With r2SCAN, we obtain for MgIrCuZn (Pmmm) a reflection dip wavelength λ<sub>dip</sub> of 490 nm and a dip reflectivity R<sub>dip</sub> of 48 %.
Calculations on Y<sub>2</sub>RhAl<sub>8</sub> (P4/mmm) with r2SCAN yield a reflection dip wavelength λ<sub>dip</sub> of 720 nm and a dip reflectivity R<sub>dip</sub> of 54 %.
With r2SCAN, we obtain for Sr2Pd4P3 (I-4m2) a reflection dip wavelength λ<sub>dip</sub> of 460 nm and a dip reflectivity R<sub>dip</sub> of 35 %.
Calculations on Sc<sub>3</sub>RhCu<sub>2</sub> (P-3m1) with r2SCAN yield a reflection dip wavelength λ<sub>dip</sub> of 470 nm and a dip reflectivity R<sub>dip</sub> of 31 %.
Calculations on Ba3Fe2GaO9 (P-3m1) with r2SCAN+U yield a reflection dip wavelength λ<sub>dip</sub> of 520 nm and a dip reflectivity R<sub>dip</sub> of 19 %.
Calculations on Mg<sub>4</sub>Ni (I4/m) with r2SCAN yield a reflection dip wavelength λ<sub>dip</sub> of 700 nm and a dip reflectivity R<sub>dip</sub> of 65 %.
Calculations on Y<sub>3</sub>Pt<sub>2</sub>Ga<sub>4</sub> (C2/m) with r2SCAN yield a reflection dip wavelength λ<sub>dip</sub> of 390 nm and a dip reflectivity R<sub>dip</sub> of 41 %.
With r2SCAN+rVV10, we obtain for PdIn<sub>6</sub>Bi<sub>2</sub> (P-62m) a reflection dip wavelength λ<sub>dip</sub> of 670 nm and a dip reflectivity R<sub>dip</sub> of 74 %.
Calculations on HfRh<sub>4</sub>Al<sub>3</sub> (R-3m) with r2SCAN yield a reflection dip wavelength λ<sub>dip</sub> of 420 nm and a dip reflectivity R<sub>dip</sub> of 38 %.
Calculations on LaZn2Ga2 (P4/nmm) with r2SCAN yield a reflection dip wavelength λ<sub>dip</sub> of 470 nm and a dip reflectivity R<sub>dip</sub> of 54 %.
Calculations on IrCuIn<sub>4</sub> (P4/mmm) with r2SCAN yield a reflection dip wavelength λ<sub>dip</sub> of 490 nm and a dip reflectivity R<sub>dip</sub> of 49 %.
With r2SCAN, we obtain for Sc<sub>4</sub>Ni<sub>3</sub>Ga (R-3m) a reflection dip wavelength λ<sub>dip</sub> of 690 nm and a dip reflectivity R<sub>dip</sub> of 35 %.
Calculations on ThMg3Rh4 (R-3m) with r2SCAN yield a reflection dip wavelength λ<sub>dip</sub> of 700 nm and a dip reflectivity R<sub>dip</sub> of 53 %.
With r2SCAN, we obtain for Y<sub>4</sub>Pt<sub>3</sub>Cu (Pm) a reflection dip wavelength λ<sub>dip</sub> of 560 nm and a dip reflectivity R<sub>dip</sub> of 43 %.
Calculations on YPdAsO (P4/nmm) with r2SCAN yield a reflection dip wavelength λ<sub>dip</sub> of 660 nm and a dip reflectivity R<sub>dip</sub> of 12 %.
With r2SCAN+U, we obtain for MnPaGe<sub>2</sub>O<sub>8</sub> (I-4m2) a reflection dip wavelength λ<sub>dip</sub> of 680 nm and a dip reflectivity R<sub>dip</sub> of 9 %.
With r2SCAN, we obtain for B19 MoIr (Pmma) a reflection dip wavelength λ<sub>dip</sub> of 670 nm and a dip reflectivity R<sub>dip</sub> of 53 %.
With r2SCAN, we obtain for Ag2InGa2 (C2/m) a reflection dip wavelength λ<sub>dip</sub> of 740 nm and a dip reflectivity R<sub>dip</sub> of 71 %.
Calculations on LaRhGa<sub>4</sub>Ge<sub>2</sub> (P4/mmm) with r2SCAN yield a reflection dip wavelength λ<sub>dip</sub> of 430 nm and a dip reflectivity R<sub>dip</sub> of 53 %.
Calculations on Pa<sub>2</sub>MgIr<sub>2</sub> (P4/mbm) with r2SCAN yield a reflection dip wavelength λ<sub>dip</sub> of 400 nm and a dip reflectivity R<sub>dip</sub> of 48 %.
Calculations on YPdAl<sub>6</sub> (P4/mmm) with r2SCAN yield a reflection dip wavelength λ<sub>dip</sub> of 490 nm and a dip reflectivity R<sub>dip</sub> of 58 %.
Calculations on Cu<sub>3</sub>Al (Pmmm) with r2SCAN yield a reflection dip wavelength λ<sub>dip</sub> of 520 nm and a dip reflectivity R<sub>dip</sub> of 48 %.
Calculations on Ti6IrTe2 (P-62m) with r2SCAN yield a reflection dip wavelength λ<sub>dip</sub> of 490 nm and a dip reflectivity R<sub>dip</sub> of 50 %.
With r2SCAN, we obtain for Hf5Ti (P-62m) a reflection dip wavelength λ<sub>dip</sub> of 670 nm and a dip reflectivity R<sub>dip</sub> of 55 %.